First-principles data

Compound, Method, Remark, ion-clamped dielectric constant, Static dielectric constant ε_0
amorphous Si77Zn23 oxide, r²SCAN+rVV10, a learned potential made the glass; the cells have voids, 2.31, 5.28
S₀.₃₈Ge₀.₂₃Sb₀.₂Te₀.₁₉ glass, r²SCAN+rVV10, a learned potential made the glass, 10.9, 23.4
La₀.₈₃Hf₀.₁₇O₁.₅₈ glass, r²SCAN+rVV10, a learned potential made the glass, 4.39, 27.1
Al₀.₆₆Hf₀.₂₄Y₀.₁O₁.₆₂ glass, r²SCAN+rVV10, a learned potential made the glass, 3.31, 11.6
"hafnium lanthanum scandium oxynitride glass (La/(Hf+La+Sc) = 0.29, Sc/(Hf+La+Sc) = 0.2, N/(N+O) = 0.19)", r²SCAN+rVV10, a learned potential made the glass, 4.91, 23.9
Sn₀.₅₄Zn₀.₃₁Zr₀.₀₈In₀.₀₇O₁.₆₆ glass, r²SCAN+rVV10, a learned potential made the glass, 4.26, 16.8
"yttrium hafnium zirconium oxynitride glass (Hf/(Y+Hf+Zr) = 0.31, Zr/(Y+Hf+Zr) = 0.3, N/(N+O) = 0.29)", r²SCAN+rVV10, a learned potential made the glass, 5.12, 23.4
Ta₀.₉₁Ti₀.₀₉O₂.₄₅ glass, r²SCAN+rVV10, a learned potential made the glass, 4.41, 21.7
Zn₀.₅₄Ge₀.₂₆W₀.₂O₁.₆₆ glass, r²SCAN+rVV10, a learned potential made the glass, 3.55, 11.2
amorphous Al72Si28 oxynitride with 40% N, r²SCAN+rVV10, a learned potential made the glass, 3.34, 8.42
Hf₀.₅Ti₀.₃₃W₀.₁₇O₂.₁₇ glass, r²SCAN+rVV10, a learned potential made the glass, 4.52, 20.0
Sn₀.₇₄Zn₀.₁₇Ge₀.₀₉O₁.₈₃ glass, r²SCAN+rVV10, a learned potential made the glass, 4.18, 14.3
Se₀.₅₁S₀.₄₄P₀.₀₅ glass, r²SCAN+rVV10, a learned potential made the glass, 5.88, 7.29
Bi₀.₅₃Pb₀.₂₈Al₀.₁₉O₁.₃₆ glass, r²SCAN+rVV10, a learned potential made the glass, 4.83, 22.7
Se₀.₅₈Sb₀.₃₅Ge₀.₀₇ glass, r²SCAN+rVV10, a learned potential made the glass, 10.3, 27.3
Ge₀.₄₇S₀.₃₂Se₀.₂₁ glass, r²SCAN+rVV10, a learned potential made the glass, 9.24, 17.3